With EAM (force field), we obtain for MoAl₅ (R3̄c) (remark: doubtful: it relaxed to a cell whose proportions differ from the given one's by over 8%) a cell volume V (hexagonal axes, 36 atoms) of 613.4 Å³.

Calculations on Nb₁₂Sn₃Sb (Fm3̄) with r²SCAN yield a volume of the conventional unit cell of 1190 Å³ and a number of formula units Z of 4.

Calculations on ScI₂ (Fm3̄m) with GGA-PBE yield a unit cell volume of 401.9 Å³ and a number of formula units Z of 4.

With r²SCAN, we obtain for W₅MoAlNi (Pmm2) a unit-cell volume (Z = 1) of 119.5 Å³.

With r²SCAN, we obtain for Ba₃Pd₂In₄ (C2/m) a volume of the unit cell of 553.7 Å³, a number of atoms in the cell of 18 and a volume per atom of 30.76 Å³.

Calculations on CsRbHfCl₆ (F4̄3m) with SevenNet-l3i5 (machine-learned potential) yield a unit-cell volume (Z = 4) of 1192 Å³.

Calculations on Mn₃Ga (Pm3̄n) with PET-OMat-S (machine-learned potential) yield a cell volume V (Z = 2) of 92.98 Å³.

With PET-OMat-S (machine-learned potential), we obtain for NiHfAs₂ (P4/nmm) a cell volume V (Z = 2) of 130.0 Å³ and a volume per atom of 16.25 Å³.